Computed values

When Y2TiIrSi2 (space group P-4m2) is calculated with OFR2, the unit cell volume is 114.5 Å³, the number of atoms in the cell is 6 and the volume per atom is 19.08 Å³.
We ran DFT-r2SCAN on YAgSn2S4 (space group P2/m) and found that its unit cell volume is 185.0 Å³ and its number of formula units Z is 1.
We ran DFT-PBEsol on Ti3VCo2O (space group Fd-3m) and found that its unit cell volume (Z = 16) is 1334 Å³.
We ran DFT-HSE06 on AgIn3As2S2 (space group P-4m2) and found that its unit cell volume is 213.2 Å³ and its number of atoms in the cell is 8.
When MnPt5As (space group P4/mmm) is calculated with DFT-r2SCAN, the unit cell volume (7 atoms) is 110.7 Å³.
We ran DFT-r2SCAN on Ta4Nb3Zn (space group P4/mmm) and found that its unit cell volume is 139.9 Å³ and its number of formula units Z is 1.
When Hg3Se2Te (space group C222) is calculated with Stillinger-Weber (force field), the unit cell volume (24 atoms) is 718.1 Å³.
When B1 LiCl is calculated with MACE-MPA-0+D3(BJ) (machine-learned potential), the unit cell volume (8 atoms) is 132.0 Å³.
We ran PET-OMat-S (machine-learned potential) on RhCoNi2Al4 (space group Amm2) and found that its unit cell volume is 197.7 Å³ and its number of atoms in the cell is 16.
When CaLaTi2O6 (space group R32) is calculated with DFT-HSE06, the unit cell volume (hexagonal axes, 30 atoms) is 349.4 Å³.
We ran PBE+D3 on AlBAs2 (space group P3m1) and found that its unit cell volume is 220.7 Å³ and its number of atoms in the cell is 12.
When CuAu-ordered InGaP2 is calculated with PET-OMat-S (machine-learned potential), the unit cell volume is 94.22 Å³, the number of formula units Z is 1 and the volume per atom is 23.56 Å³.
When La2TeI2 (space group R-3m) is calculated with r2SCAN+rVV10, the unit cell volume (hexagonal axes, 15 atoms) is 578.7 Å³.
We ran r2SCAN+rVV10 on Ti2InO (space group P63/mmc) and found that its unit cell volume (8 atoms) is 112.8 Å³.
We ran DFT-r2SCAN on Sc6RuSe2 (space group P-62m) and found that its unit cell volume (9 atoms) is 180.9 Å³.
When Sc2MnRu3 (space group P-3m1) is calculated with DFT-r2SCAN, the unit cell volume (Z = 1) is 92.24 Å³.
When Li2CuGeS4 (space group I-42m) is calculated with DFT-r2SCAN, the unit cell volume is 311.0 Å³ and the number of atoms in the cell is 16.
When BaPt4Al (space group F-43m) is calculated with DFT-HSE06, the unit cell volume (Z = 4) is 456.2 Å³.
We ran DFT-r2SCAN on Sr2BiGaO6 (space group I4/m) and found that its unit cell volume is 260.0 Å³ and its number of atoms in the cell is 20.
When CuYIn (space group P63/mmc) is calculated with DFT-r2SCAN, the unit cell volume is 129.4 Å³ and the number of atoms in the cell is 6.
We ran CHGNet 0.3.0 (machine-learned potential) on MnFe2F8 (space group I-42m) (remark: not the ground state) and found that its unit cell volume (22 atoms) is 262.3 Å³.
We ran DFT-r2SCAN on FeNiAl2 (space group P4/mmm) and found that its unit cell volume is 47.56 Å³ and its number of formula units Z is 1.
We ran DFT-HSE06 on MgCdO2 (space group I-42d) and found that its unit cell volume is 221.6 Å³ and its number of formula units Z is 4.
We ran DFT-PBEsol on NpTe2 (space group P4/nmm) and found that its unit cell volume is 163.6 Å³ and its number of formula units Z is 2.